{"formula": "LaSe", "sg": "No. 225", "xc": "a learned potential, quasi-harmonic to first order, at constant pressure, without any electrons' part, on a structure that the potential relaxed and DFT didn't", "heat capacity at constant pressure at 300 K by a learned potential [J/(mol K)]": 49.0, "lab value": "heat capacity = 11.757 cal/(mol K) (298 K)"}
{"formula": "CrTi₃Te₈", "sg": "No. 166", "xc": "r²SCAN+rVV10", "energy above hull [meV/atom]": 13, "cohesive energy [eV/atom]": 3.92, "states at Fermi level [per eV per atom]": 0.29, "unenhanced Sommerfeld coefficient [mJ/(mol K²)]": 8.2, "density [g/cm³]": 6.03, "formation energy with spin-orbit coupling [eV/atom]": -0.704}
{"formula": "ZrNi₄P₂ (001) surface", "sg": "No. 136", "case": "t_film = 5.3 Å", "xc": "PBEsol+DMFT", "electronic heat capacity coefficient γ [mJ/(mol K²)]": 20.300}
{"formula": "Fe₂PtAl₃", "sg": "No. 123", "case": "under uniaxial strain of +1% in the [100] direction", "xc": "PBEsol+DMFT", "electronic heat capacity coefficient γ [mJ/(mol K²)]": 18.984}
{"formula": "Mn₃Ni", "sg": "No. 123", "xc": "DFT-r2SCAN", "energy above hull [meV/atom]": 7, "cohesive energy [eV/atom]": 3.72, "states at Fermi level [per eV per atom]": 0.69, "unenhanced Sommerfeld coefficient [mJ/(mol K²)]": 6.48, "density [g/cm³]": 6.87}
{"formula": "V₅Fe₅Si₆", "sg": "No. 38", "xc": "DFT-r2SCAN", "energy above hull [meV/atom]": 25, "cohesive energy [eV/atom]": 5.08, "states at Fermi level [per eV per atom]": 0.54, "unenhanced Sommerfeld coefficient [mJ/(mol K²)]": 20.5, "density [g/cm³]": 6.03}
{"formula": "RbAuH₄", "sg": "No. 15", "xc": "DFT-r2SCAN", "isochoric heat capacity (50 K) [J/(mol K)]": 40.8, "isochoric heat capacity (100 K) [J/(mol K)]": 54.6, "isochoric heat capacity (200 K) [J/(mol K)]": 70.2, "isochoric heat capacity (298 K) [J/(mol K)]": 82.8, "isochoric heat capacity (600 K) [J/(mol K)]": 109.8, "isochoric heat capacity (1000 K) [J/(mol K)]": 129.0}
{"formula": "Ti₃Pd₄Al", "sg": "No. 51", "xc": "DFT-r2SCAN", "energy above hull [meV/atom]": 42, "cohesive energy [eV/atom]": 4.88, "states at Fermi level [per eV per atom]": 0.77, "unenhanced Sommerfeld coefficient [mJ/(mol K²)]": 14.48, "density [g/cm³]": 8.12}
{"formula": "CeYC₂Cl₂", "sg": "No. 8", "xc": "r²SCAN+rVV10", "energy above hull [meV/atom]": 26, "cohesive energy [eV/atom]": 5.96, "states at Fermi level [per eV per atom]": 0.37, "unenhanced Sommerfeld coefficient [mJ/(mol K²)]": 5.22, "density [g/cm³]": 4.32}
{"formula": "Zn2GeSiAs4", "sg": "I-42m", "xc": "DFT-r2SCAN", "isochoric heat capacity (50 K) [J/(mol K)]": 51.2, "isochoric heat capacity (100 K) [J/(mol K)]": 112.0, "isochoric heat capacity (200 K) [J/(mol K)]": 166.4, "isochoric heat capacity (298 K) [J/(mol K)]": 183.2, "isochoric heat capacity (600 K) [J/(mol K)]": 195.2, "isochoric heat capacity (1000 K) [J/(mol K)]": 197.6}
{"formula": "Mg₂NiSe₄", "sg": "No. 74", "xc": "PBEsol+DMFT", "electronic heat capacity coefficient γ [mJ/(mol K²)]": 10.990}
{"formula": "CrSe₂", "sg": "No. 164", "xc": "r²SCAN+rVV10", "energy above hull [meV/atom]": 43, "cohesive energy [eV/atom]": 3.70, "states at Fermi level [per eV per atom]": 0.49, "unenhanced Sommerfeld coefficient [mJ/(mol K²)]": 3.51, "density [g/cm³]": 5.74}
{"formula": "Sr₃RhAu₂", "sg": "No. 62", "xc": "DFT-r2SCAN", "energy above hull [meV/atom]": 18, "cohesive energy [eV/atom]": 3.56, "states at Fermi level [per eV per atom]": 0.61, "unenhanced Sommerfeld coefficient [mJ/(mol K²)]": 8.70, "density [g/cm³]": 7.31, "formation energy with spin-orbit coupling [eV/atom]": -0.620}
{"formula": "Na₂Ge₃P₃", "sg": "No. 12", "xc": "DFT-r2SCAN", "vibrational entropy (50 K) [J/(mol K)]": 27.2, "vibrational entropy (100 K) [J/(mol K)]": 82.4, "vibrational entropy (200 K) [J/(mol K)]": 178.4, "vibrational entropy (298 K) [J/(mol K)]": 248.0, "vibrational entropy (600 K) [J/(mol K)]": 380.0, "vibrational entropy (1000 K) [J/(mol K)]": 480.8}
{"formula": "Cu₃CdTi₄O₁₂", "sg": "No. 204", "xc": "DFT-r2SCAN", "isochoric heat capacity (50 K) [J/(mol K)]": 54, "isochoric heat capacity (100 K) [J/(mol K)]": 152, "isochoric heat capacity (200 K) [J/(mol K)]": 308, "isochoric heat capacity (298 K) [J/(mol K)]": 388, "isochoric heat capacity (600 K) [J/(mol K)]": 466, "isochoric heat capacity (1000 K) [J/(mol K)]": 486}
{"formula": "Pb₂PdBr₆", "sg": "No. 14", "xc": "r²SCAN+rVV10", "isochoric heat capacity (50 K) [J/(mol K)]": 129.6, "isochoric heat capacity (100 K) [J/(mol K)]": 186.3, "isochoric heat capacity (200 K) [J/(mol K)]": 213.3, "isochoric heat capacity (298 K) [J/(mol K)]": 218.7, "isochoric heat capacity (600 K) [J/(mol K)]": 223.2, "isochoric heat capacity (1000 K) [J/(mol K)]": 224.1}